rMS-RPBEl predicts that monoclinic Mg2CdI6 (C2/m) (remark: doubtful) has a hole effective mass (harmonic mean over directions) of 0.799 m0.
r²SCAN predicts that Sr4GeS5 (I4) has a hole effective mass (harmonic mean over directions) of 1.806 m0.
TM predicts that trigonal BeZn2Se2Te (P3m1) ((10-10) plane strained biaxially by +0.75%) has a hole effective mass (harmonic mean over directions) of 0.332 m0.
r2SCAN+D3(BJ) gives triclinic Ga4TeSeS2 (P1) a hole effective mass (harmonic mean over directions) of 0.446 m0.
rMGGAC gives tetragonal BeAl2SiAs4 (I-42m) a hole effective mass (harmonic mean over directions) of 0.304 m0.
MN15-L predicts that KAlS2 (I-42d) (remark: doubtful) has a hole effective mass (harmonic mean over directions) of 1.670 m0.
r2SCAN+D4 gives hexagonal Kr (P6_3/mmc) a hole effective mass (harmonic mean over directions) of 2.237 m0.
LDA gives rhombohedral ZnCd4S2Se3 (R3m) a hole effective mass (harmonic mean over directions) of 0.160 m0.